Calculated properties

## Hf2PtPd [No. 38]
HSE results
unit cell volume (Z = 2): 148.8 Å³

## EuBeTaO5 [C2/c]
r²SCAN results
cell volume: 374.7 Å³
number of atoms in the cell: 32

## CdHgSSe [No. 156]
PET-OMat-S (machine-learned potential) results
volume of the unit cell (4 atoms): 113.8 Å³
volume per atom: 28.44 Å³

## Mn2CoGe [No. 216]
r²SCAN+rVV10 results
remark: doubtful: the run may have ended in a false, metastable or unconverged electronic or spin state
volume of the conventional unit cell (Z = 4): 207.7 Å³

## MnFeBO4 [No. 62]
PBE+U results
volume of the conventional unit cell: 294.3 Å³
number of formula units Z: 4
volume per atom: 10.51 Å³

## Mg2CdZn3O6 [No. 146]
r²SCAN results
cell volume (hexagonal axes): 448.0 Å³
number of atoms in the cell: 36

## Y3Pd7 [No. 12]
r²SCAN results
volume of the conventional unit cell: 360.2 Å³
number of atoms in the cell: 20

## Fe2O(AsO4) [No. 62]
r²SCAN+U results
volume of the unit cell: 389.4 Å³
number of atoms in the cell: 32

## Cs2TlGdO4 [P21]
r²SCAN results
cell volume (16 atoms): 368.0 Å³

## Ag2CdSiSTe3 [No. 8]
HSE results
unit cell volume (Z = 2): 466.2 Å³

## SrCo2NbN3 [No. 1]
r²SCAN results
conventional cell volume: 354.5 Å³
number of atoms in the cell: 28

## MgLiCuZn [No. 216]
WC results
cell volume: 229.8 Å³
number of atoms in the cell: 16

## RuPt2AgAl2 [No. 115]
r²SCAN+SOC results
conventional cell volume: 104.8 Å³
number of formula units Z: 1

## Rb2SrZn2Se4 [No. 12]
GGA-PBEsol results
cell volume: 517.3 Å³
number of formula units Z: 2

## TaGeSi [I4mm]
r²SCAN results
conventional cell volume: 91.79 Å³
number of atoms in the cell: 6
volume per atom: 15.30 Å³

## Ga2AlAs3 [P63mc]
PET-OMat-S (machine-learned potential) results
volume of the unit cell (Z = 2): 284.6 Å³